Task: estimate the rev-vdW-DF2 result for Ge₂As₂Te₅ (R3m).
Answer: cell volume V (hexagonal axes) 763.8 Å³ and number of formula units Z 3

Task: estimate the r²SCAN result for HgZn₃Te₄ (Pmm2).
Answer: cell volume V 241.1 Å³ and number of atoms in the cell 8

Q: What does HSE06 give for CuCoF₆ (P312)?
A: The cell volume V (Z = 1) is 87.92 Å³.

Task: estimate the GGA-PBEsol result for Fe₃InSn₂ (P6/mmm).
Answer: cell volume V 103.3 Å³ and number of formula units Z 1

Task: estimate the r²SCAN result for Hg₂TcF₆ (P1̄).
Answer: cell volume V (9 atoms) 145.6 Å³

Task: estimate the r²SCAN result for HfTiAl₂ (P4/mmm).
Answer: cell volume V (4 atoms) 69.44 Å³

Task: estimate the r²SCAN result for InAl3P2Sb2 (P-4m2).
Answer: cell volume V 208.4 Å³, number of atoms in the cell 8 and volume per atom 26.05 Å³

Task: estimate the GGA-PBEsol result for BaPdAs (P-6m2).
Answer: cell volume V (Z = 1) 75.72 Å³